First-principles data

formula & symmetry & method & perceptual lightness L* & CIELAB red-green coordinate a* & b* & metric chroma C*$_{ab}$ \\
\hline
Ga$_{8}$Ni$_{3}$Zr$_{3}$ & C2/m & DFT-r2SCAN & 78 & -1 & 1 & 1 \\
Bi$_{2}$GaMg & P4/mmm & r2SCAN+rVV10 & 84 & 3 & -8 & 9 \\
In$_{2}$AuCuPd$_{2}$Zr$_{2}$ & P-4m2 & DFT-r2SCAN & 69 & 4 & 1 & 4 \\
SrAgZn2In & Imm2 & DFT-r2SCAN & 88 & -4 & 12 & 13 \\
AlPt$_{8}$Pd$_{2}$ & Immm & DFT-r2SCAN & 88 & 0.00 & 5 & 5 \\
Pd$_{3}$Eu & Pm-3m & DFT-r2SCAN & 72 & 1 & 4 & 4 \\
MnSr$_{2}$O$_{3}$Cl & P4/nmm & r2SCAN+U & 39 & 2 & 3 & 4 \\
AgPtBa$_{2}$N & P4/mmm & r2SCAN+rVV10 & 66 & 6 & -8 & 10 \\
Ga$_{3}$In$_{6}$Ba$_{2}$ & P-62m & DFT-r2SCAN & 84 & 0.00 & -2 & 2 \\
CaNiSi3 & I4mm & DFT-r2SCAN & 76 & 0.00 & -5 & 5 \\
IrCoP & F-43m & DFT-r2SCAN & 79 & -1 & 12 & 12 \\
Pd$_{6}$MnGe & P4/mmm & DFT-r2SCAN & 82 & -1 & -1 & 2 \\